Ca2ScNbO6 [Fm-3m] | r²SCAN | lowest optical-branch frequency at the BZ center (negative for an imaginary mode): -231.7 cm⁻¹
Fe$_{5}$Co$_{6}$Al [Immm] | r²SCAN | maximum magnetic moment on an individual atom: 3.10 μB | magnetisation μ$_{0M}$: 2.10 T | magnitude of the spin polarisation P at the Fermi energy: 47 % | E(lowest non-FM order) − E(FM): 194 meV per magnetic atom